Calculated properties

Crystal & Space group & Case & Theory & Seebeck coefficient (1e+18 cm⁻³ doping, 600 K) [μV/K] & Seebeck coefficient (1e+19 cm⁻³ doping, 600 K) [μV/K] & Seebeck coefficient (1e+20 cm⁻³ doping, 600 K) [μV/K] \\
\hline
BaSrCaMgSi$_2$O$_8$ & P3m1, #156 & n-type carriers & HSE06 + spin-orbit coupling & -475 & -281 & -119 \\